First-principles data

Cu3Se2 [R32], under biaxial strain of +3.6% in the (0001) plane; r2SCAN; strain normal to the (0001) plane -3.836 %
Cu5Ge [R32], under biaxial strain of +1.6% in the (0001) plane; r2SCAN; strain normal to the (0001) plane -1.221 %